Calculated properties

According to r²SCAN, PaSc3Ru3 intermetallic (R3m, #160) has a distance between the nearest protactinium and ruthenium atoms of 2.48 Å and a distance between the nearest scandium and ruthenium atoms of 2.70 Å.
At the r²SCAN level, Pb5Zr3Ti2O15 (Cm) shows a distance between the nearest titanium and oxygen atoms of 1.85 Å, a distance between the nearest zirconium and oxygen atoms of 2.00 Å and a distance between the nearest lead and oxygen atoms of 2.37 Å.
At the r²SCAN+rVV10 level, C26H34N4O10 (P-1) shows a distance between the nearest hydrogen and oxygen atoms of 0.97 Å, a distance between the nearest hydrogen and nitrogen atoms of 1.04 Å, a distance between the nearest carbon and hydrogen atoms of 1.08 Å, a distance between the nearest carbon and oxygen atoms of 1.25 Å, a distance between the nearest carbon and nitrogen atoms of 1.34 Å and a C–C nearest-neighbor distance of 1.36 Å.
According to r²SCAN, Ag8GeS6 (Pmn2_1, #31) has a distance between the nearest germanium and sulfur atoms of 2.22 Å and a distance between the nearest silver and sulfur atoms of 2.46 Å.
At the r²SCAN level, the potassium americium oxide K6AmO6 (R-3, #148) shows a distance between the nearest americium and oxygen atoms of 2.11 Å and a distance between the nearest potassium and oxygen atoms of 2.62 Å.
According to r²SCAN, the cobalt silicide Co25Si9 (P-3, #147) has a distance between the nearest cobalt and silicon atoms of 2.24 Å and a Co–Co nearest-neighbor distance of 2.35 Å.
According to r²SCAN, Ba2Mg3GaGe4 (P-4m2) has a distance between the nearest magnesium and germanium atoms of 2.71 Å, a distance between the nearest gallium and germanium atoms of 2.75 Å and a distance between the nearest barium and magnesium atoms of 3.58 Å.
At the r²SCAN+rVV10 level, C16H22Cl2N2O6PdS2 (P-1, #2) shows a distance between the nearest nitrogen and palladium atoms of 2.02 Å and a distance between the nearest palladium and chlorine atoms of 2.31 Å.
At the r²SCAN level, BiSc3S6 (P21/m) shows a distance between the nearest scandium and sulfur atoms of 2.52 Å and a distance between the nearest bismuth and sulfur atoms of 2.76 Å.
According to r²SCAN, Ti5BSb3 (P6_3/mcm, #193) has a distance between the nearest titanium and boron atoms of 2.28 Å, a Ti–Ti nearest-neighbor distance of 2.70 Å and a distance between the nearest titanium and antimony atoms of 2.78 Å.
At the r²SCAN level, Mg4Pd3Sn8 intermetallic (P-4m2, #115) shows a distance between the nearest palladium and tin atoms of 2.70 Å, a distance between the nearest magnesium and palladium atoms of 2.72 Å and a distance between the nearest magnesium and tin atoms of 3.09 Å.
At the r²SCAN level, the hafnium rhodium nitride Hf3RhN (Cmcm, #63) shows a distance between the nearest hafnium and nitrogen atoms of 2.26 Å and a distance between the nearest hafnium and rhodium atoms of 2.72 Å.
According to r²SCAN, Ca3CuGa3Sn2 intermetallic (P-62m, #189) has a distance between the nearest copper and gallium atoms of 2.75 Å, a distance between the nearest gallium and tin atoms of 2.91 Å and a distance between the nearest calcium and copper atoms of 2.92 Å.
At the r²SCAN+rVV10 level, Rb3Cd2Cl4F3 (Imm2, #44) shows a distance between the nearest cadmium and fluorine atoms of 2.22 Å, a distance between the nearest cadmium and chlorine atoms of 2.56 Å, a distance between the nearest rubidium and fluorine atoms of 2.87 Å and a distance between the nearest rubidium and chlorine atoms of 3.21 Å.
According to r²SCAN, CoZn (P4/mmm) has a Co–Co nearest-neighbor distance of 2.51 Å and a Zn–Zn nearest-neighbor distance of 2.51 Å.
According to r²SCAN, the technetium nitride Tc8N (P-3m1, #164) has a distance between the nearest technetium and nitrogen atoms of 2.04 Å and a Tc–Tc nearest-neighbor distance of 2.64 Å.